Calculated properties

[r²SCAN+U] triclinic NiO3V in P-1, triclinic, (001) facet, Ni termination above 3 O, from the bulk band edges: surface ionization energy = 4.46 eV
[r²SCAN + spin-orbit coupling] tetragonal OSeSr2 in P4/nmm, tetragonal: r2SCAN-calculated gap including spin-orbit effects = 2.81 eV
[DFT-r2SCAN] tetragonal B4RhY in I4/mmm, tetragonal: rhodium electric field gradient (V_zz) = 3.99 ×10²¹ V/m², EFG asymmetry parameter η at the Rh site = 0.14
[r²SCAN with HSE06 band edges] monoclinic Li3SbO4 (lithium orthoantimonate) in P2/c, monoclinic, Li_Sb, at the defect's most favorable μ limit: defect formation energy at the valence band maximum (q = +1) = 3.24 eV, defect formation energy at the valence band maximum (q = 0) = 4.45 eV, defect formation energy at the valence band maximum (q = -1) = 6.13 eV, defect formation energy at the valence band maximum (q = -2) = 8.68 eV, defect formation energy at the valence band maximum (q = -3) = 11.70 eV, defect formation energy at the valence band maximum (q = -4) = 15.21 eV